Computed values

Within r2SCAN meta-GGA, Fe$_{25}$Si$_{9}$ in P$\bar{3}$ is found to have a states at the Fermi level per eV per atom of its element (Fe 3d) of 0.65 and a states at the Fermi level per eV per atom of its element (Si 3p) of 0.19.

Within r2SCAN meta-GGA, Ca2RhZn2 in Immm is found to have a states at the Fermi level per eV per atom of its element (Ca 3d) of 0.40, a states at the Fermi level per eV per atom of its element (Rh 4d) of 0.32 and a states at the Fermi level per eV per atom of its element (Zn 3d) of 0.009.